Calculated properties

According to r2SCAN+rVV10, RbAg$_{2}$CuTe$_{2}$ (space group C2/m) has a convex hull distance ΔE$_{hull}$ of 18 meV per atom, an atomization energy per atom of 3.14 eV/atom, a ρ$_{calc}$ of 6.37 g cm⁻³ and a formation energy with SOC of -0.417 eV/atom.
At the DFT (r2SCAN) level, Hg$_{3}$(AsO$_{4}$)Cl (space group P2$_{1}$3) shows a convex hull distance ΔE$_{hull}$ of 0.0 meV per atom, an atomization energy per atom of 2.75 eV/atom, a ρ$_{calc}$ of 8.50 g cm⁻³ and a formation energy with SOC of -0.865 eV/atom.
According to r2SCAN+rVV10, C$_{13}$H$_{11}$BrO$_{2}$S (space group P$\bar{1}$) has a convex hull distance ΔE$_{hull}$ of 250 meV per atom, an atomization energy per atom of 4.95 eV/atom and a ρ$_{calc}$ of 1.77 g cm⁻³.
At the r2SCAN+rVV10 level, C$_{10}$H$_{8}$N$_{4}$O$_{2}$ (space group P$\bar{1}$) shows a convex hull distance ΔE$_{hull}$ of 439 meV per atom, an atomization energy per atom of 4.97 eV/atom and a ρ$_{calc}$ of 1.53 g cm⁻³.
According to r2SCAN+rVV10, K4Ta2S11 (space group P-1) has a convex hull distance ΔE$_{hull}$ of 0.0 meV per atom, an atomization energy per atom of 4.28 eV/atom, a ρ$_{calc}$ of 3.26 g cm⁻³ and a formation energy with SOC of -1.093 eV/atom.
At the DFT (r2SCAN) level, KTe3O6F (space group R-3) shows a convex hull distance ΔE$_{hull}$ of 0.0 meV per atom, an atomization energy per atom of 3.74 eV/atom, a ρ$_{calc}$ of 4.89 g cm⁻³ and a formation energy with SOC of -1.402 eV/atom.
At the r2SCAN+rVV10 level, Na$_{2}$Pb$_{3}$I$_{8}$ (space group C2/m) shows a convex hull distance ΔE$_{hull}$ of 29 meV per atom, an atomization energy per atom of 2.72 eV/atom, a ρ$_{calc}$ of 5.25 g cm⁻³ and a formation energy with SOC of -0.866 eV/atom.
According to r2SCAN+rVV10, C$_{7}$H$_{3}$N$_{4}$I (space group P2$_{1}$) has a convex hull distance ΔE$_{hull}$ of 418 meV per atom, an atomization energy per atom of 5.18 eV/atom, a ρ$_{calc}$ of 2.32 g cm⁻³ and a formation energy with SOC of 0.258 eV/atom.
According to r2SCAN+rVV10, Tl$_{3}$ScPu$_{2}$S$_{6}$ (space group C2/m) has a convex hull distance ΔE$_{hull}$ of 9 meV per atom, an atomization energy per atom of 4.63 eV/atom, a ρ$_{calc}$ of 7.25 g cm⁻³ and a formation energy with SOC of -1.490 eV/atom.
According to DFT (r2SCAN), RaReN$_{3}$ (space group C2/c) has a convex hull distance ΔE$_{hull}$ of 0.0 meV per atom, an atomization energy per atom of 5.29 eV/atom, a ρ$_{calc}$ of 7.61 g cm⁻³ and a formation energy with SOC of -0.598 eV/atom.
At the r2SCAN+U level, NaMoF$_{6}$ (space group C2/m) shows a convex hull distance ΔE$_{hull}$ of 0.0 meV per atom and a ρ$_{calc}$ of 2.91 g cm⁻³.
According to r2SCAN+rVV10, Fr$_{3}$Sb (space group Fm$\bar{3}$m) has a convex hull distance ΔE$_{hull}$ of 0.0 meV per atom, a ρ$_{calc}$ of 6.53 g cm⁻³ and a formation energy with SOC of -0.500 eV/atom.
At the r2SCAN+rVV10 level, Br6Na2Th (space group Pnnm, orthorhombic) shows a convex hull distance ΔE$_{hull}$ of 22 meV per atom, an atomization energy per atom of 3.82 eV/atom, a ρ$_{calc}$ of 4.24 g cm⁻³ and a formation energy with SOC of -1.875 eV/atom.
According to DFT (r2SCAN), Yb$_{2}$HgO$_{4}$ (space group C2/m) has a convex hull distance ΔE$_{hull}$ of 10 meV per atom, an atomization energy per atom of 4.85 eV/atom, a ρ$_{calc}$ of 10.22 g cm⁻³ and a formation energy with SOC of -2.622 eV/atom.
According to DFT (r2SCAN), Sr$_{4}$Nb$_{2}$O$_{9}$ (space group P1) has a convex hull distance ΔE$_{hull}$ of 87 meV per atom, an atomization energy per atom of 6.14 eV/atom and a ρ$_{calc}$ of 4.67 g cm⁻³.
According to DFT (r2SCAN), Ag$_{2}$SiSe$_{3}$ (space group P2$_{1}$/c) has a convex hull distance ΔE$_{hull}$ of 18 meV per atom, an atomization energy per atom of 3.33 eV/atom and a ρ$_{calc}$ of 5.46 g cm⁻³.